Simulation summary

At the r2SCAN+rVV10 level, BiPaTe4 in P2/m shows a Pa–Te nearest-neighbor distance of 2.97 angstrom and a Bi–Te nearest-neighbor distance of 3.13 angstrom.
At the r2SCAN+rVV10 with HSE06 band edges level, P42/mnm ZnF2(101) on P21 Te2O5(001) shows a VBO (ZnF2 − Te2O5) of -1.27 eV and a CBO (ZnF2 − Te2O5) of 1.54 eV.
At the r2SCAN level, orthorhombic CaMg3 in Cmcm shows a L* value of 92, a CIE a* of -2, a CIELAB b* (+ yellow, − blue) of 4 and a CIELAB chroma of 4.
At the HSE06 level, an As-on-B antisite defect adjacent to a Be atom occupying a B lattice site in cubic boron arsenide in F-43m shows a donor level (+/0) above E_v of 1.22 eV, a donor level (+/0) below E_c of 0.61 eV, an acceptor level (0/-) above E_v of 1.64 eV and an acceptor level (0/-) below E_c of 0.19 eV.
At the r2SCAN level, cubic Ta2VIr in Fm-3m shows a ħω_p (intraband, unscreened) of 2.78 eV, an energy of the lowest-lying plasmon of 15.03 eV, a plasmonic figure of merit −ε′/ε″ at 633 nm of 0.16, a solar absorptivity of the opaque material of 34 %, a luminous transmittance T_lum for a 10 nm thin film of 12 % and a mean ε2 over 800–2500 nm (interband only, no Drude term) of 63.
According to HSE06, Mg on Zn's site in amorphous InGaZnO4 (mean over sites) (remark: this method missed its lab check; a learned potential made the glass; only 3 of 6 sites gave a value) has an unrelaxed charge transition level from E_VBM, +1 → 0 in the +1 geometry of 1.95 eV and an E_CBM − ε_vert(+1→0) of 0.80 eV.
According to r2SCAN+rVV10, monoclinic Li2Al2Te3Se in C2 has an energy above the convex hull of 8 meV/atom, an E_coh of 3.54 eV/atom, a density ρ of 3.95 g/cm3 and a SOC-corrected formation energy of -0.917 eV/atom.
At the r2SCAN+rVV10 level, monoclinic Cs2PaI4Br2 in C2/m shows a net spin moment of 0.0 μB/atom.
At the r2SCAN level, cubic Ca6ZrO8 in Fm-3m shows a net spin moment of 0.0 μB/atom.
At the r2SCAN level, La3Ag3In in C2/m shows an unscreened plasma frequency of 2.28 eV, a Fermi velocity v_F (rms) of 2.32 ×10⁵ m/s, a resistivity–mean free path product (ρλ) of 24.3 ×10⁻¹⁶ Ω m², a lowest free-carrier plasma energy of 1.85 eV, an ω_p,max of 2.87 eV and a resistivity–mean free path product along the best axis of 16.2 ×10⁻¹⁶ Ω m².
According to r2SCAN, monoclinic Y2PdAg in P21/m has an Y 4d partial density of states at the Fermi level per eV per Y atom of 0.75, a Pd 4d partial density of states at the Fermi level per eV per Pd atom of 0.088 and an Ag 4d partial density of states at the Fermi level per eV per Ag atom of 0.030.
According to r2SCAN, Ba2PbYbO6 in P-1 has an energy above the convex hull of 19 meV/atom, an E_coh of 5.01 eV/atom, a density ρ of 8.01 g/cm3 and a SOC-corrected formation energy of -2.414 eV/atom.
At the r2SCAN+DMFT at 600 K with a fixed double counting, paramagnetic level, cubic VFeRhGa in F-43m (double counting: fixed, bands: r2scan, kelvin: 600) shows a band gap of the paramagnetic state from DMFT of 0.0 eV, a largest long-lived local moment along one axis in paramagnetic DMFT of 0.97 μB and a max. local √⟨m_z²⟩ (DMFT) of 1.90 μB.
According to r2SCAN with spin–orbit coupling, cubic K4PbU3O12 in Im-3m has a magnitude of the valence-band spin splitting of 0.00 meV, a VB spin-splitting coefficient α of 0.00 eV Å, a conduction-band spin splitting Δ_c of 0.00 meV and a conduction-band spin-splitting constant α of 0.00 eV Å.
According to r2SCAN, orthorhombic Cu2Au2Ga in Cmc21 has a real permittivity ε′ at 633 nm of -11 and an ε_2 at 633 nm of 18.
According to r2SCAN, the (101) L10 iron platinum surface in P4/mmm (FePt-terminated, with FePt beneath) has a magnetic moment within the atomic spheres of the uppermost Pt atoms of 0.42 μB and a magnetic moment within the atomic spheres of the uppermost Fe atoms of 3.44 μB.
At the HSE06 level, monoclinic Sr2Bi2O2Se3 in C2/m shows a shortest Sr nearest-neighbour distance of 2.473 angstrom and a longest center-to-vertex distance in the Sr coordination polyhedron of 2.493 angstrom.
At the HSE06 with spin–orbit coupling level, the Hg0.375Zn0.0625Cd0.5625Se/GaSb interface, coherently strained to (110)-oriented GaSb (remark: this method failed a lab check: barrier for electrons) shows a CBO (GaSb − Hg0.375Zn0.0625Cd0.5625Se) of 1.039 eV.
According to r2SCAN, orthorhombic Zr4C2As in Cmcm has a volume per atom of 16 Å^3/atom.
According to r2SCAN+rVV10, rhombohedral Sb2Te3 in R-3m (at 300 K) has a median mean free path of heat carriers of 14 nm, a thermal-conductivity-weighted median phonon group velocity of 1.5 km/s and a median lifetime of heat-carrying phonons of 9.8 ps.
According to r2SCAN+rVV10 shifted to the HSE06 gap, orthorhombic BaCu2ZrSe4 in I222 has a calculated absorption threshold measured from the band-gap energy of 0.24 eV, an energy at which direct absorption first reaches 10 per micrometre of 2.54 eV, a direct optical absorption coefficient α at λ = 589 nm of 2.8 per μm and an ideal solar cell efficiency for a 0.5 μm thick absorber with direct absorption only of 18.8 %.
At the r2SCAN+rVV10 level, rhombohedral Ba4Ag2PbBi2Po2Te4 in R-3m shows a compression modulus of 36 GPa.
At the HSE06+D3(BJ) level, C4H6AuF6N2P in Pa-3 (+2% uniaxial strain along [110]) (remark: doubtful: the cells may differ in a second way, such as a distortion that only some of them made, so their differences needn't come from the stated change) shows a calculated band gap of 5.9 eV.
At the HSE06 level, As15S85 glass (remark: a learned potential made the glass) shows a calculated energy gap excluding band tails of 3.133 eV.